Calculated properties

[PBEsol, at the ground state's structure] triclinic Sr₃Al₃N₅ (P1̄): estimated depth of the Ce³⁺ 5d level below the conduction band edge = 0.52 eV
[PBEsol, at the ground state's structure] rhombohedral KGd(CO₃)₂ (R3̄): estimated depth of the Ce³⁺ 5d level below the conduction band edge = 0.68 eV